Calculated properties

Within r2SCAN+rVV10, SrPo (Fm-3m) is found to have a density ρ of 6.23 g cm⁻³, an energy above the convex hull of competing phases of -368 meV per atom and a cohesive energy of 3.96 eV per atom. Experiment gives it a density of 6.3 g/cm³ (halite type).

Within DFT-r2SCAN, PtAl4 (R-3m) (on the lattice of NiAl4) is found to have a mean distance to the closest neighbouring atom of 2.653 Å and an average Pt-site bond length (6 nearest neighbors) of 2.591 Å.

monoclinic Ti4Ni3Rh2 intermetallic (C2/m, No. 12) was studied in DFT-r2SCAN, where its volume magnetization μ0M equals 0.095 T and its DOS spin polarization at EF equals 26 %.

Na4Zr2TiO4(CO3)4 (C2/c) was studied in DFT-r2SCAN, where its 4d orbital population per Zr atom (occupied states) equals 1.7, its centroid of the occupied Zr 4d PDOS (E_VBM = 0) equals -3.16 eV, its 3d orbital population per Ti atom (occupied states) equals 1.9, its centroid of the occupied Ti 3d PDOS (E_VBM = 0) equals -2.83 eV, its 2p orbital population per C atom (occupied states) equals 1.4 and its centroid of the occupied C 2p PDOS (E_VBM = 0) equals -5.84 eV.